[hybrid DFT (HSE06)] potassium telluride (K₂Te) [Fm3̄m]: cell volume V (12 atoms) = 547.9 Å³, volume per atom = 45.66 Å³
[DFT (r2SCAN)] KSn₂I₄Br [P2₁/c]: cell volume V (Z = 4) = 1284 Å³, volume per atom = 40.12 Å³
[DFT (PBEsol)] MgCdHgS₃ [P4̄m2]: cell volume V (12 atoms) = 289.8 Å³
[HISS] VNb₂ [I4/mmm]: cell volume V (Z = 2) = 97.77 Å³
[r2SCAN+D4] Zn₂GaSbN₄ [Pmn2₁]: cell volume V = 196.8 Å³, number of formula units Z = 2
[MACE-MPA-0 (machine-learned potential)] Cd₂HgMgS₄ [Pmm2]: cell volume V = 205.6 Å³, number of atoms in the cell = 8, volume per atom = 25.70 Å³
[PBE+U] CsGdZnSe₃ [Cmcm]: cell volume V = 766.8 Å³, number of formula units Z = 4
[MACE-MPA-0 (machine-learned potential)] BaLaZn₃In [P3m1]: cell volume V (6 atoms) = 165.5 Å³, volume per atom = 27.58 Å³